Computed values

[r2SCAN meta-GGA] Pd₄Cu₃Sb [Pmma]: cell volume (16 atoms) = 229.8 Å³
[HSE06 hybrid DFT] Cs₂H₂SSe [Pm]: volume of the conventional unit cell (6 atoms) = 201.8 Å³
[r2SCAN+rVV10] GaNbO4 [C2/m]: unit cell volume = 297.8 Å³, number of formula units Z = 4
[DFT (PBE)] ZrTa3C4 [R-3m]: unit-cell volume (hexagonal axes, Z = 3) = 279.1 Å³
[PET-MAD-S 1.6 (machine-learned potential)] VTaAl₆ [P4/mmm]: unit cell volume = 120.2 Å³, number of atoms in the cell = 8, volume per atom = 15.02 Å³
[r2SCAN+D3(BJ)-ATM] Pt2CuGa [Fmmm]: volume of the unit cell = 221.3 Å³, number of atoms in the cell = 16
[DFT (PBEsol)] CoTi [Pm3̄m] (remark: not the ground state): volume of the conventional unit cell (2 atoms) = 25.33 Å³
[r2SCAN meta-GGA] Ga₆O [R3̄m]: conventional cell volume (hexagonal axes) = 859.9 Å³, number of formula units Z = 6